At the r²SCAN with HSE06 band edges level, a silver-on-gallium antisite in Ag2Ga2S3Se (space group C2) (remark: further charges may be stable) shows a transition level ε(-1/-2) measured from the VBM of 1.29 eV and a transition level ε(-1/-2) measured down from the CBM of 0.73 eV.
At the DFT-PBEsol level, Al3Ga3Ni4Ta2 (space group I4/mmm) (using the V2Ni4Al3Ga3 cell parameters) shows a lowest optical phonon frequency at Γ (imaginary shown as negative) of 96.57 1/cm.
According to DFT (r2SCAN), Ca2CuRuO6 (space group P21/c) has a second-order elastic constant C44 of 97.7 GPa, a second-order elastic constant C55 of 77.2 GPa, a second-order elastic constant C66 of 64.6 GPa, a second-order elastic constant C15 of 4.9 GPa, a second-order elastic constant C25 of -0.7 GPa and a second-order elastic constant C35 of 1.0 GPa.
At the HSE06+BSE level, C2Cl3N (space group Cmc21) (pressurized to 3 GPa) shows a binding energy of the first direct exciton of 1.833 eV, an energy of the first bright exciton of 5.066 eV and a n(589 nm) with excitonic effects of 1.865.
According to DFT (r2SCAN), HfLaO6Sb (space group P-31c) has an average QTAIM charge of La of 2.31 e, an average QTAIM charge of Hf of 2.71 e, an average QTAIM charge of Sb of 3.06 e and an average QTAIM charge of O of -1.35 e.
According to hybrid DFT (HSE06), pyrochlore O7Tb2Ti2 (remark: 4f levels left out) has a theoretical E_g^dir of 4.54 eV and a theoretical fundamental gap including spin–orbit effects of 4.54 eV.
According to DFT-PBEsol, OsSi3Y (213) (space group I4mm) has a surface formation energy of 1.69 J/m2.
According to r²SCAN+rVV10, BiCuS2 (001)/AlSb (100) has an ideal work of separation (W_sep) of 0.83 J/m2, a shortest nearest-neighbor distance across the interface of 2.26 Å and an interface dipole potential of -0.04 eV.
At the MACE-MPA-0 (machine-learned potential) level, the (110) surface of LaRhAl2 (space group Cmcm) (11.8 Å film) shows a surface formation energy of 1.16 J/m2.
At the hybrid DFT (HSE06) level, a complex of substitutional fluorine on the oxygen site and substitutional gallium on the zirconium site in m-O2Zr (remark: the host may rearrange around F_O–Ga_Zr(+2)) shows a transition level ε(+2/+1) measured from the VBM of 0.26 eV and a transition level ε(+2/+1) measured down from the CBM of 4.95 eV.
According to DFT (r2SCAN), LaNi2Si2 (space group I4/mmm) has an average QTAIM charge of La of 1.53 e, an average QTAIM charge of Ni of -0.51 e and an average QTAIM charge of Si of -0.26 e.
According to DFT-PBEsol, CdMgSSe2Zn (space group Cc) (-0.75% strain applied along the [010] axis) has a lowest optical phonon frequency at Γ (imaginary shown as negative) of 45.25 1/cm, an average electronic part of the relative permittivity of 6.060 and a n_∞ (orientational average) of 2.462.